Simulation summary

According to r2SCAN, Hf4CuAu (space group P4/mmm) has a calculated band gap with spin-orbit coupling of 0.00 eV.

According to r2SCAN, a substitutional Ni impurity at the Nb site in rhombohedral KNbO3 (space group R3m) (with 11.1% nickel) has a calculated widest gap near the Fermi level of 1.383 eV and a calculated gap between filled and empty levels of 0.000 eV.

According to r2SCAN, ordered Mg0.25Hg0.25Zn0.5Te0.25Se0.75 (space group Cm) has a volume of 26.6 Å³ per atom.

According to r2SCAN, Cu4Ag (space group Pmmn) has a unscreened plasma energy of free electrons of 8.53 eV, a least unscreened plasma energy over polarisations of 8.06 eV, a plasmonic quality −ε1/ε2 at 633 nm of 1.6, a sunlight absorbed by an opaque piece of 18 %, a daylight through a 10 nm film of 42 % and a width of hyperbolic range of 0.00 eV.

At the r2SCAN level, NbMnNi (space group Amm2) shows a net moment of 0.37 μB per atom.

At the r²SCAN shifted to the HSE06 gap level, PrInO3 (space group Pnma) shows a refractive index at long wavelengths of 2.04, an electronic permittivity of 4.15, a refractive index at 589 nm of 2.08, a birefringence at long wavelengths of 0.046, a birefringence at 589 nm of 0.049 and a Abbe number of 35.

At the HSE06 level, K5In3F14 (space group P4/mnc) shows a calculated least direct gap of 7.03 eV and a calculated band gap with spin-orbit coupling of 7.03 eV.

At the r2SCAN level, RbKNaTlF6 (space group P21/c) shows a density of 4.54 g/cm³ and a cohesive energy of 3.65 eV/atom.